Ba6In2Ga [P4_2/mnm] by r²SCAN -> energy above hull 48 meV/atom, cohesive energy 2.58 eV/atom, density 4.67 g/cm³
SrPdF6 [Fm-3m], under biaxial strain of +3% in the (001) plane by PET-MAD-S 1.6 (machine-learned potential) (remark: without LO-TO splitting) -> highest zone-center phonon frequency 599 cm-1
Ag11CrV12F72 [C2/m] by r²SCAN -> formation energy -2.60 eV/atom
La2InO2 [I4/mmm] by r²SCAN -> field gradient Vzz (La) 4.90 ×10²¹ V/m², field gradient's asymmetry (La) 0.00, quadrupole coupling size (La) 24.4 MHz, highest NQR line (La) 5.23 MHz, field gradient Vzz (In) -0.45 ×10²¹ V/m², field gradient's asymmetry (In) 0.22
Im-3m Nb(110) on P-3m1 HfS2(0001) by r²SCAN+rVV10 (remark: this method failed a lab check: work of separation) -> work of separation 1.92 J/m²
RhNi3Ag4 [R3m] by r²SCAN -> density of states within about 0.2 eV of the Fermi level 0.769 states/eV per atom, spin polarisation near the Fermi level -56.47 %, largest spin moment on one atom 0.827 μB
KSbS2 [C2/c], Mössbauer signal from 121Sb nuclei by r²SCAN+rVV10 -> isomer shift against InSb (Sb) -4.15 mm/s, quadrupole coupling (Sb) 11.22 mm/s, field gradient Vzz (Sb) -25.6 ×10²¹ V/m², field gradient's asymmetry (Sb) 0.73
Li3Zn2SbO6 [C2/m], W_Sb defect by r²SCAN with HSE06 band edges -> transition level above valence band (0/-1) 4.20 eV
Ca2Au9Zn2Sn [C222] by r²SCAN -> electrons per atom (filled shells, Au 5d) 9.8, band centre from the Fermi level (filled shells, Au 5d) -4.69 eV, electrons per atom (filled shells, Zn 3d) 10, band centre from the Fermi level (filled shells, Zn 3d) -7.73 eV, electrons per atom (filled shells, Sn 5s) 1.6, band centre from the Fermi level (filled shells, Sn 5s) -8.08 eV
Pd2PtSn2 [Cmc21] by r²SCAN -> interband ε2 (0.5 eV) 53, interband ε2 (0.75 eV) 24, interband ε2 (1 eV) 26, interband ε2 (1.25 eV) 25, interband ε2 (1.5 eV) 24, interband ε2 (2 eV) 20
In3Se [R-3m], (11-20) surface plane, 7.8 Å slab by vdW-DF3-opt1 (remark: doubtful: it includes the strain energy of another functional's geometry) -> surface energy 0.46 J/m2
In4BP5 [I-4m2] by GGA-PBEsol -> elastic Debye temperature 322.2 K
2D heterostructure ZrSeS/PtTe2 by HSE06 with r²SCAN's spin-orbit shift (remark: unreliable, as it has next to no gap) -> computed lower sheet's gap 0.646 eV, computed upper sheet's gap 1.38 eV
WOF4 (tungsten(VI) oxytetrafluoride) [I4], F_O defect by HSE (remark: further charges may be stable) -> transition level above valence band (+1/0) 4.09 eV, transition level below conduction band (+1/0) 2.19 eV
Ce2CuO4 [I4/mmm] by DFT-LDA (remark: doubtful: it includes the strain energy of another functional's geometry) -> formation energy -2.95 eV/atom
InTiSn2Cl8 [P-1] by r²SCAN+U+rVV10 -> sizes of spin moments (with spin-orbit coupling, Ti) 0.83 μB, net spin moment (with spin-orbit coupling) 1.00 μB per formula unit